{"formula": "TaN-ended ε-Fe2N-structured Ta2N(10−11)/Nb(110) interface", "xc": "r²SCAN+rVV10", "separation work [J m⁻²]": 3.59, "effective work of adhesion min(W_sep, 2γ_metal) [J m⁻²]": 3.59, "angle of contact [deg]": 63, "interface distance d_int [angstrom]": 1.79}
{"formula": "NbSb3O8", "sg": "Pc", "xc": "r2SCAN", "elastic tensor component C44 [GPa]": 57.5, "elastic tensor component C55 [GPa]": 41.0, "elastic tensor component C66 [GPa]": 104, "elastic tensor component C15 [GPa]": -0.8, "elastic tensor component C25 [GPa]": 9.8, "elastic tensor component C35 [GPa]": -0.8}
{"formula": "amorphous Si23.7Al13.9O50.5N11.9", "xc": "r²SCAN+rVV10", "remark": "a learned potential made the glass; this method failed its lab check; its conductivities tend to be low", "thermal conductivity (Allen-Feldman, 100 K) [W m-1 K-1]": 0.464, "thermal conductivity (Allen-Feldman, 150 K) [W m-1 K-1]": 0.695, "thermal conductivity (Allen-Feldman, 200 K) [W m-1 K-1]": 0.864, "thermal conductivity (Allen-Feldman, 250 K) [W m-1 K-1]": 0.987, "thermal conductivity (Allen-Feldman, 400 K) [W m-1 K-1]": 1.20, "thermal conductivity (Allen-Feldman, 500 K) [W m-1 K-1]": 1.28}
{"formula": "Mg2Ag4Au3", "sg": "C2/m", "xc": "r2SCAN", "elastic tensor component C11 [GPa]": 145, "elastic tensor component C12 [GPa]": 91.7, "elastic tensor component C13 [GPa]": 75.9, "elastic tensor component C22 [GPa]": 131, "elastic tensor component C23 [GPa]": 99.3, "elastic tensor component C33 [GPa]": 144}
{"formula": "Na2Bi5AuO11", "sg": "P4/mbm", "xc": "r2SCAN", "electron DOS mass mde [m_0]": 0.49, "effective conduction band density of states (300 K) [per cm³]": 8.7e+18, "energy of the next conduction band above the lowest one [eV]": 0.29, "hole eff. mass [m_0]": 1.2, "density-of-states mass md* for holes [m_0]": 3.1, "Nv at 300 K [per cm³]": 1.4e+20}
{"formula": "GaPO3Se", "sg": "P1", "xc": "r2SCAN", "highest infrared-active longitudinal optical mode frequency [1/cm]": 1140}
{"formula": "AgCuAl2O4", "sg": "P-6m2", "case": "conduction electrons", "xc": "r²SCAN with spin–orbit coupling", "remark": "The undoped crystal's own electrons and holes change the coefficient by 10 μV/K or more up to 10¹⁸ per cm³ at 900 K, and the second set's often at heavier doping and lower temperature too. Those values hang on the gap, and on giving electrons and holes the same relaxation time. r2SCAN usually makes a gap too narrow. HSE06 gives these bands a gap of 2.34 eV", "highest power factor normalised by the relaxation time at 300 K [×10¹⁰ W/(m K² s)]": 4.4, "highest power factor normalised by the relaxation time at 600 K [×10¹⁰ W/(m K² s)]": 10, "highest power factor normalised by the relaxation time at 900 K [×10¹⁰ W/(m K² s)]": 14}
{"formula": "AgZnPO4", "sg": "P21/c", "case": "(10-2) surface, ending in O over ZnO", "xc": "r2SCAN", "γ_surf [J m⁻²]": 0.51}
{"formula": "InN(0001)A [P63mc]/SrF2(111) [Fm-3m] interface", "xc": "r²SCAN+rVV10", "ideal work of separation (W_sep) [J m⁻²]": 0.762, "shortest interatomic distance across the interface [angstrom]": 2.19, "interface dipole Δ [eV]": 0.935}
{"formula": "Y2Rh2CuSi3", "sg": "Amm2", "xc": "r2SCAN", "elastic tensor component C44 [GPa]": 81.6, "elastic tensor component C55 [GPa]": 85.9, "elastic tensor component C66 [GPa]": 113}
{"formula": "AgCuHgGeS4", "sg": "I-4", "xc": "r2SCAN", "relative change in cell parameter a (%) for a relative volume change of 1%": 0.29, "Δc/c (%) per 1% ΔV/V": 0.42}
{"formula": "KP", "sg": "P212121", "xc": "strained cells' levels (r²SCAN, without spin-orbit coupling)", "hole deformation potential [eV]": 1.2}